Calculated properties

[r²SCAN+U] MgFeP2O7 (space group #2): computed least direct gap = 3.59 eV
[hybrid DFT (HSE06)] PaUO4 (space group #141): computed least direct gap = 0.61 eV
[hybrid DFT (HSE06)] ThOsH6 (space group #166): computed least direct gap = 3.69 eV, computed band gap with spin-orbit coupling = 3.13 eV, computed least direct gap with spin-orbit coupling = 3.61 eV
[hybrid DFT (HSE06)] CuAuSe3S (space group #11): computed least direct gap = 1.13 eV, computed band gap with spin-orbit coupling = 0.56 eV, computed least direct gap with spin-orbit coupling = 1.14 eV